Ca-Pd-Zn compound CaPd2Zn2 (I4/mmm, #139) by r2SCAN → cell volume V 370.2 Å³, number of formula units Z 4
Ba2AlVO6 (Fm-3m) by AM05 → cell volume V 473.6 Å³, number of atoms in the cell 40, volume per atom 11.84 Å³
Ru-Ga compound RuGa3 (P42/mnm, #136) by r²SCAN+rVV10 → cell volume V (Z = 4) 278.1 Å³
SnGeSSe (P2/m, #10) by MACE-MPA-0 (machine-learned potential) → cell volume V 190.9 Å³, number of formula units Z 2
BaNiF4 (Cmc21) by r2SCAN → cell volume V (24 atoms) 347.0 Å³, volume per atom 14.46 Å³
strontium lanthanum silicide (SrLaSi2) (Pmc21, #26) by PBEsol → cell volume V (Z = 2) 203.8 Å³, volume per atom 25.47 Å³
SnZn6O7 (Imm2) by LDA → cell volume V 339.6 Å³, number of formula units Z 2
chromium cobalt germanide (Cr2CoGe) (P4/mmm, #123) by MACE-MPA-0 (machine-learned potential) → cell volume V (Z = 1) 47.88 Å³, volume per atom 11.97 Å³
Hf6SiGe5 (C2, #5) by GAM → cell volume V 418.9 Å³, number of atoms in the cell 24
AgAlSeS (I212121, #24) by LDA → cell volume V 347.2 Å³, number of atoms in the cell 16, volume per atom 21.70 Å³
W-Ni-Mg compound WNi3Mg2 (P4/mmm, #123) by PBEsol → cell volume V 79.89 Å³, number of formula units Z 1
zirconium titanium aluminum arsenide (ZrTi5AlAs2) (Amm2, #38) by PBEsol → cell volume V 300.4 Å³, number of atoms in the cell 18